Computed values

| formula | symmetry | theory | result |
|---|---|---|---|
| Zr11Sb18 | I-42d | r2SCAN meta-GGA | unit cell volume (Z = 4) 2813 Å³ |
| MgCo3O4 | Pm, monoclinic | rigid-ion Morse (force field) | unit cell volume 95.99 Å³; number of atoms in the cell 8 |
| CoPt2Ni | Pmmm, orthorhombic | DFT (PBEsol) | unit cell volume (Z = 1) 51.49 Å³ |
| CdSe | P42/mnm, tetragonal | WC | unit cell volume 242.2 Å³; number of atoms in the cell 8 |
| HgZnTe2 | P3m1, trigonal | PET-OMat-S (machine-learned potential) | unit cell volume 132.5 Å³; number of formula units Z 1; volume per atom 33.12 Å³ |
| Pd5Au7 | Imm2, orthorhombic | r2SCAN meta-GGA | unit cell volume 393.1 Å³; number of formula units Z 2; volume per atom 16.38 Å³ |
| Co2HfSi2 | I4/mmm, tetragonal | r2SCAN meta-GGA | unit cell volume 130.4 Å³; number of atoms in the cell 10 |
| CsKIn2O2 | Cm, monoclinic | DFT (PBEsol) | unit cell volume (12 atoms) 299.0 Å³; volume per atom 24.91 Å³ |
| BaAlSiF | P4/nmm, tetragonal | r2SCAN meta-GGA | unit cell volume (Z = 2) 174.5 Å³ |
| SrPtGe3 | I4mm, tetragonal | DFT (PBEsol) | unit cell volume (10 atoms) 202.2 Å³; volume per atom 20.22 Å³ |
| Li8TiGeO8 | Amm2, orthorhombic | SevenNet-0 (machine-learned potential) | unit cell volume 365.1 Å³; number of formula units Z 2; volume per atom 10.14 Å³ |
| ScZrTi6N8 | Fm-3m, cubic | r2SCAN meta-GGA | unit cell volume 644.5 Å³; number of formula units Z 4 |
| Mg5PbBi2 | I-4m2, tetragonal | r2SCAN meta-GGA | unit cell volume (Z = 2) 472.3 Å³ |
| FeCo2Pt5 | Pbam, orthorhombic | r2SCAN meta-GGA | unit cell volume (16 atoms) 225.8 Å³ |
| Sc4Te4Se | C2/m, monoclinic | r2SCAN+rVV10 | unit cell volume 469.8 Å³; number of atoms in the cell 18 |
| Cs4Cu4TeSe3 | Cm, monoclinic | MACE-MPA-0 (machine-learned potential) | unit cell volume 938.6 Å³; number of formula units Z 2 |
| SiB2CS2 | R-3m, rhombohedral | r2SCAN+rVV10 | unit cell volume (hexagonal axes, Z = 6) 458.6 Å³ |
| BaLa3Y2Sb2Te4 | P4/mmm, tetragonal | r2SCAN+rVV10 | unit cell volume 405.6 Å³; number of formula units Z 1 |
| Sn3(SO4)2(SeO4)4 | P21/c, monoclinic | r2SCAN+rVV10 | unit cell volume (66 atoms) 869.2 Å³; volume per atom 13.17 Å³ |
| ZnO | P63/mmc, hexagonal | SevenNet-l3i5+D3(BJ) (machine-learned potential) | unit cell volume 58.30 Å³; number of formula units Z 2 |
| MgY2Ag | P4mm, tetragonal | PET-OMat-S (machine-learned potential) | unit cell volume (Z = 1) 102.9 Å³ |
| Li2TaN2F | Pmmn, orthorhombic | r2SCAN meta-GGA | unit cell volume 116.8 Å³; number of formula units Z 2 |
| Sc3SeS2 | Immm, orthorhombic | r2SCAN meta-GGA | unit cell volume (Z = 2) 222.8 Å³; volume per atom 18.57 Å³ |
| MgScTiCSn | Pmmm | BEEF-vdW | unit cell volume (5 atoms) 85.31 Å³ |
| Ni3Sb | P63/mmc, hexagonal | DFT-LDA | unit cell volume 97.08 Å³; number of formula units Z 2 |
| YIn3Br6 | P21/c, monoclinic | r2SCAN+rVV10 | unit cell volume (20 atoms) 678.4 Å³ |
| Na6PBi | R-3m, rhombohedral | SevenNet-0 (machine-learned potential) | unit cell volume (hexagonal axes) 608.0 Å³; number of atoms in the cell 24 |
| KIn2CSb | P4mm, tetragonal | MACE-MPA-0 (machine-learned potential) | unit cell volume 146.5 Å³; number of formula units Z 1 |
| CsTlCdTiO4 | I-4, tetragonal | MACE-MPA-0 (machine-learned potential) | unit cell volume 322.4 Å³; number of formula units Z 2 |
| CdHgSe2 | P-4m2, tetragonal | MACE-MPA-0 (machine-learned potential) | unit cell volume 122.8 Å³; number of formula units Z 1; volume per atom 30.71 Å³ |
| SmCdSn | Pnma | DFT (PBEsol) | unit cell volume (12 atoms) 299.6 Å³ |
| BaS2 | Immm, orthorhombic | MACE-MPA-0+D3(BJ) (machine-learned potential) | unit cell volume 183.0 Å³; number of atoms in the cell 6 |